Simulation summary

Task: estimate the r2SCAN meta-GGA result for Li2PdH3 [Immm].
Answer: cell volume 109.3 Å³ and number of formula units Z 2

Q: What does r2SCAN meta-GGA give for CaLaO2 (calcium lanthanum oxide) [P4/nmm]?
A: The cell volume V is 1251 Å³, the number of atoms in the cell is 80 and the volume per atom is 15.64 Å³.

Task: estimate the r2SCAN meta-GGA result for Mg2NiPt9 [P4/mmm].
Answer: unit cell volume (Z = 1) 178.3 Å³ and volume per atom 14.86 Å³

Task: estimate the rev-vdW-DF2 result for ZrHf2S3Se3 [Cm].
Answer: unit cell volume 425.3 Å³ and number of formula units Z 2

Q: What does r2SCAN+D3(BJ) give for Sn2HfS4Se2 [P-3m1]?
A: The cell volume (Z = 1) is 215.0 Å³ and the volume per atom is 23.89 Å³.

Q: What does MS-B86bl give for Ti4InGa [C2/m]?
A: The unit-cell volume (12 atoms) is 208.3 Å³ and the volume per atom is 17.36 Å³.

Task: estimate the r2SCAN meta-GGA result for the Ti-Rh-Cu-Al compound Ti2RhCuAl2 [P-6m2].
Answer: unit cell volume 87.67 Å³, number of atoms in the cell 6 and volume per atom 14.61 Å³

Q: What does DFT (PBEsol) give for InCdSbS [R3m]?
A: The cell volume (hexagonal axes) is 356.0 Å³ and the number of atoms in the cell is 12.

Q: What does PET-MAD-S 1.6 (machine-learned potential) give for SrNbF6 (strontium niobium fluoride) [Fm-3m]?
A: The conventional cell volume (Z = 4) is 682.8 Å³.

Task: estimate the DFT (PBEsol) result for SnCs2Br2Cl2I2 [Fmmm].
Answer: unit-cell volume (Z = 4) 1320 Å³

Task: estimate the HSE06+D3 result for InGa3Te10 (indium gallium telluride) [Cm].
Answer: cell volume V 939.1 Å³ and number of formula units Z 2

Q: What does SevenNet-l3i5 (machine-learned potential) give for CeSeBr [P4/nmm]?
A: The unit cell volume is 160.8 Å³ and the number of atoms in the cell is 6.

Q: What does SevenNet-l3i5 (machine-learned potential) give for the Mn-Co-Ni compound MnCoNi [I4mm] (remark: not the ground state)?
A: The volume of the conventional unit cell is 66.13 Å³, the number of formula units Z is 2 and the volume per atom is 11.02 Å³.

Task: estimate the r2SCAN meta-GGA result for ordered Hf0.25Ti0.75Se2 [C2/m].
Answer: volume of the unit cell 545.1 Å³ and number of atoms in the cell 24

Task: estimate the r2SCAN meta-GGA result for RbKZnTe (rubidium potassium zinc telluride) [F-43m].
Answer: cell volume V 599.6 Å³, number of formula units Z 4 and volume per atom 37.47 Å³

Q: What does HSE06 hybrid DFT give for KPbF3 (potassium lead fluoride) [Pnma]?
A: The unit cell volume (20 atoms) is 399.4 Å³ and the volume per atom is 19.97 Å³.